Compound	Symmetry	Theory	Result
Cs4SrU3O12	Im-3m	r2SCAN shifted to the HSE06 gap	direct absorption onset at α = 10 μm⁻¹ 4.05 eV; direct optical absorption coefficient α at λ = 589 nm 0.00 per μm; ideal solar conversion efficiency of a 0.5 micron thick PV cell without phonon-assisted absorption 0.3 %
LiNbSe3	Cc	r2SCAN shifted to the HSE06 gap	direct absorption onset at α = 10 μm⁻¹ 1.73 eV; ideal solar conversion efficiency of a 0.5 micron thick PV cell without phonon-assisted absorption 29.6 %
ZnBe3Se4	P-43m	r2SCAN shifted to the HSE06 gap	direct absorption onset at α = 10 μm⁻¹ 4.88 eV; direct optical absorption coefficient α at λ = 589 nm 0.00 per μm; ideal solar conversion efficiency of a 0.5 micron thick PV cell without phonon-assisted absorption 0.2 %
Rb2LiGdCl6	Fm-3m	r2SCAN+rVV10 shifted to the HSE06 gap	direct absorption onset at α = 10 μm⁻¹ 7.36 eV; direct optical absorption coefficient α at λ = 589 nm 0.00 per μm; ideal solar conversion efficiency of a 0.5 micron thick PV cell without phonon-assisted absorption 0.0 %